Simulation summary

Crystal & Symmetry & Method & Volume of the conventional unit cell (Z = 1) [Å³] & Volume per atom [Å³] \\
\hline
trigonal CeAs$_{2}$O$_{6}$F$_{2}$ & P$\bar{3}$m1, trigonal & r2SCAN+rVV10 & 159.9 & 14.54 \\